Task: estimate the DFT (PBEsol) result for trigonal HfWSi2C4 (P3m1, no. 156).
Answer: cell volume (8 atoms) 97.10 Å³

Q: What does r2SCAN meta-GGA give for orthorhombic In4GaN5 (Immm, no. 71)?
A: The cell volume is 240.1 Å³ and the number of formula units Z is 2.